{"formula": "monoclinic La2ScAlO6", "sg": "P21/c, No. 14", "case": "Sc vacancy defect, at the chemical potential limit most favorable to the defect", "xc": "r2SCAN with HSE06 band edges", "remark": "further charges may be stable", "formation energy with Fermi level at valence band top (charge +1) [eV]": 3.71, "formation energy with Fermi level at valence band top (charge -1) [eV]": 6.22, "formation energy with Fermi level at valence band top (charge -3) [eV]": 8.43}